Pr3Tm2Ru2 in C2/c by DFT (r2SCAN) => cell volume (Z = 4) 764.7 Å³
BaCd₂O₃ in Immm by DFT (r2SCAN) => unit cell volume (12 atoms) 192.4 Å³
VAs in P6₃/mmc by r2SCAN+rVV10 => conventional cell volume (4 atoms) 64.60 Å³
BaSrIn2Sb2 in P-3m1 by DFT (PBEsol) => conventional cell volume 201.1 Å³, number of formula units Z 1
MoMnAs in P4̄3m by PET-OMat-S (machine-learned potential) => conventional cell volume 188.4 Å³, number of formula units Z 4
CdZn₂S₂Se in Imm2 by Stillinger-Weber (force field) => unit-cell volume (Z = 2) 269.1 Å³, volume per atom 22.43 Å³
Rh5Al6 in Immm by DFT (r2SCAN) => cell volume (Z = 2) 309.8 Å³, volume per atom 14.08 Å³
InAlS₂ in Ima2 by PET-MAD-S 1.6 (machine-learned potential) => conventional cell volume 387.0 Å³, number of atoms in the cell 16
Ba₃V₄Ag₃ in C2/m by DFT (r2SCAN) => cell volume (160 atoms) 4349 Å³
Al₆P₂As₃Sb in Pmm2 by GFN1-xTB (tight binding) => unit cell volume 263.7 Å³, number of formula units Z 1
GaSbSe₂Te in R3m by PET-MAD-S 1.6+D3(BJ) (machine-learned potential) => volume of the conventional unit cell (hexagonal axes, 15 atoms) 383.9 Å³, volume per atom 25.60 Å³
UNi₂Ga in P6₃/mmc by DFT (r2SCAN) => volume of the conventional unit cell (Z = 2) 127.8 Å³, volume per atom 15.97 Å³